First-principles data

Crystal; Symmetry; Functional; Onset of direct absorption at 1 per μm [eV]; Calculated onset above band gap [eV]; Onset of direct absorption at 10 per μm [eV]; Direct absorption at 589 nm [per μm]; Efficiency of an ideal solar cell 0.5 μm thick by direct absorption [%]
Li10Zn4O9 (lithium zinc oxide); P42/nmc; r2SCAN shifted to the HSE06 gap; 4.16; 0.03; 4.81; 0.00; 0.0